DFT results

Formula	Symmetry	Case	Theory	Remark	Result
MgCdSi₂P₄	I-4	substitutional dysprosium on the cadmium site (Dy_{Cd})	DFT-HSE06	4f levels left out	donor level (+/0) above Ev 2.02 eV; donor level (+/0) below Ec 0.10 eV
Cs2MgTe2	Ibam	(010) surface	DFT-r2SCAN	-	surface ionization potential (IP) 3.59 eV
ScO2	C2/m	holes	HSE06 + SOC	-	Seebeck coefficient S at T = 900 K and doping concentration 1e+18 cm⁻³ 848 μV K⁻¹; Seebeck coefficient S at T = 900 K and doping concentration 1e+19 cm⁻³ 650 μV K⁻¹; Seebeck coefficient S at T = 900 K and doping concentration 1e+20 cm⁻³ 452 μV K⁻¹; Seebeck coefficient S at T = 900 K and doping concentration 1e+21 cm⁻³ 258 μV K⁻¹
Na₄Np₃PuS₈	R-3m	-	DFT-r2SCAN	-	Np spin moment magnitude (with SOC) 3.51 μB; Pu spin moment magnitude (with SOC) 4.62 μB; net spin magnetisation including spin-orbit coupling 16.48 μB per formula unit
BaSr2Ga	I4/mmm	-	DFT-r2SCAN	-	G-modulus 11.0 GPa; modulus of elasticity in tension 26.9 GPa; Poisson ratio (ν) 0.23; mass per unit volume 3.58 g/cm^3; modulus of hydrostatic compression 16.4 GPa; elastic anisotropy index Aᵁ 0.21
B4P3N	Imm2	+2% biaxial strain in the (010) plane	r²SCAN+rVV10	-	atomic volume 15.3 Å³/atom
Ir₂MnGa	P4/mmm	-	DFT-r2SCAN	-	net magnetic moment μ 0.00 μB per atom
CoNi5	P-62m	j: 1.0, double counting: fixed, bands: r2scan, kelvin: 600	r²SCAN+DMFT at 600 K with J = 1 eV and a fixed double counting, paramagnetic	-	DMFT spectral gap in the paramagnetic state 0.0 eV; maximum single-axis long-lived local moment of the paramagnetic phase from DMFT 1.27 μB; highest DMFT-calculated instantaneous local moment along the quantization axis 1.75 μB
CuPtCl₅	C2/c	-	r²SCAN+rVV10	-	minimum copper–chlorine bond distance d_min 2.23 Å; minimum platinum–chlorine bond distance d_min 2.34 Å
Hf₄GaPN₂	P-6m2	-	DFT-r2SCAN	-	interband ε2 at 0.5 eV 47; interband ε2 at 0.75 eV 42; interband ε2 at 1 eV 36; interband ε2 at 1.25 eV 30; interband ε2 at 1.5 eV 28; interband ε2 at 2 eV 19
La₆N₅S	C2/m	-	DFT-r2SCAN	-	CIELAB lightness 54; CIELAB red-green coordinate a* -1; yellowness (b*) 0.00; chroma in the CIE L*a*b* colour space 1
YNi₂Zn(001) surface	Pmma	13.0 Å thick	DFT-PBEsol	-	electronic density of states near the Fermi level (within about 0.2 eV) 0.632 states/eV per atom
Tm₃Pd₄Ge₄	Immm	-	DFT-r2SCAN	-	Fermi-level DOS projected onto Tm 5d orbitals (per eV per Tm atom) 0.62; Fermi-level DOS projected onto Pd 4d orbitals (per eV per Pd atom) 0.41; Fermi-level DOS projected onto Ge 4s orbitals (per eV per Ge atom) 0.023; Fermi-level DOS projected onto Ge 4p orbitals (per eV per Ge atom) 0.53
copper germanate (CuGeO₃)	R-3	(11-20) surface, outermost layer O, subsurface O and Ge, from the bulk band edges	DFT-HSE06	-	surface electron affinity (EA) 4.39 eV
Sr2CdPbS4	P2/m	-	mBEEF	-	ΔHf -1.45 eV per atom
KEr(SeO4)2	P-3	-	DFT-r2SCAN	-	electron effective mass in the ab plane 0.58 m_e; effective mass of electrons along the crystallographic c axis 0.67 m_e